| formula | symmetry | method | remark | result |
|---|---|---|---|---|
| antimony selenide (Sb2Se3) | R-3m | HSE06+D3 | - | unit cell volume (hexagonal axes, Z = 3) 381.4 Å³; volume per atom 25.43 Å³ |
| Mg16Sn15GeAs16P16 | C2 | HSEsol | - | unit cell volume 3264 Å³; number of formula units Z 2 |
| YCN | C2/m | MACE-MPA-0 (machine-learned potential) | - | unit cell volume 174.2 Å³; number of formula units Z 4; volume per atom 14.51 Å³ |
| Ti2Co2NiAl | P2/m | HSE06 | - | unit cell volume (Z = 1) 75.17 Å³ |
| carbon dioxide phase I | - | PET-OMAD-S+D3(BJ) (machine-learned potential) | - | unit cell volume 176.0 Å³; number of formula units Z 4; volume per atom 14.67 Å³ |
| PbPo | F-43m | PET-MAD-S 1.6 (machine-learned potential) | - | unit cell volume 399.7 Å³; number of formula units Z 4; volume per atom 49.96 Å³ |
| La6As2PSb3 | C2/m | HSE06 | - | unit cell volume (24 atoms) 761.8 Å³; volume per atom 31.74 Å³ |
| lanthanum manganese bismuth oxide (LaMnBiO6) | P312 | MS0 | not the ground state | unit cell volume 125.0 Å³; number of formula units Z 1 |